First-principles data

| Crystal | Symmetry | Case | expt. | Method | Remark | Result |
|---|---|---|---|---|---|---|
| KInF3 | C2/m, no. 12 | - | - | r²SCAN | - | formation energy relative to the convex hull 23 meV/atom; cohesive energy per atom 3.92 eV per atom; volumetric mass density 3.79 g/cm3 |
| ceria (CeO2) | - | - | formation enthalpy = -1090.3 kJ/mol (fluorite, 298.15 K) | r²SCAN | - | E_f -3.7 eV per atom |
| Sr3BCNCl2 | Pnma, no. 62 | T/K = 600 | - | r²SCAN | - | κ_ph 0.91 W/m-K; lattice thermal conductivity κ_pure of isotopically pure material 0.92 W/m-K; lattice thermal conductivity at a grain size of 100 nm 0.88 W/m-K; phonon thermal diffusivity D_ph 0.51 mm²/s; isochoric volumetric heat capacity 1.77 MJ/(m³ K); heat-capacity-weighted anharmonic linewidth (% of frequency) 7.4 |
| C15H15N3O2 | P-1, no. 2 | - | - | r2SCAN+rVV10 | - | formation energy relative to the convex hull 221 meV/atom; cohesive energy per atom 4.99 eV per atom; volumetric mass density 1.43 g/cm3 |
| Ti4Nb4Mo | I4/mmm, no. 139 | - | - | r²SCAN | - | ⟨V_Bader⟩(Ti) 12.7 Å3; ⟨V_Bader⟩(Nb) 20.4 Å3; ⟨V_Bader⟩(Mo) 23.1 Å3 |
| LiBiOSe | P4/nmm | -2.25% biaxial strain in the (001) plane | - | r²SCAN | without LO-TO splitting | maximum zone-center phonon frequency (no LO-TO splitting) 495 cm^-1 |
| CsNaThI6 | P-31c, no. 163 | - | - | r2SCAN+rVV10 | - | formation energy relative to the convex hull 52 meV/atom; cohesive energy per atom 3.37 eV per atom; volumetric mass density 4.24 g/cm3; SOC-corrected formation energy -1.471 eV per atom |
| tetragonal double perovskite Ba2YTaO6 | - | - | - | r²SCAN | - | average vibrational frequency of the barium atoms 95 cm^-1; average vibrational frequency of the yttrium atoms 209 cm^-1; average vibrational frequency of the tantalum atoms 180 cm^-1; average vibrational frequency of the oxygen atoms 370 cm^-1 |
| dreyerite (BiVO4) | - | silver on the bismuth site (Ag(Bi)), substituted fraction x = 1/8 | - | HSE | - | calculated max. energy gap near E_F 2.497 eV; calculated HOMO-LUMO energy gap ΔE_HL 1.237 eV |
| half-Heusler TaIrGe | - | - | - | r²SCAN | - | main Raman peak position 180 cm^-1; percentage of the total Raman spectral area in the strongest line 97; scattering efficiency of the strongest Raman line 6300 ×10⁻⁹ per cm per sr; total Raman efficiency S_tot 6500 ×10⁻⁹ per cm per sr; isotropic average of the electronic dielectric tensor 16.47 |
| Ga5AlP5As | P1 | neutral P-on-Ga antisite (site 4 of 5), 24-atom cell | - | r²SCAN | - | average outward displacement of the defect's nearest neighbors -0.008 Å; largest displacement magnitude among host-lattice atoms 0.107 Å |
| Mg6TiO8 | Fm-3m, no. 225 | oxygen vacancy defect (Vac(O)), Wyckoff position 24e at (0.23, 0, 0) | - | r2SCAN with HSE06 band edges | further charges may be stable | no. of unpaired electrons for defect charge +2 0.00; no. of unpaired electrons for defect charge +1 1; no. of unpaired electrons for defect charge 0 0.00 |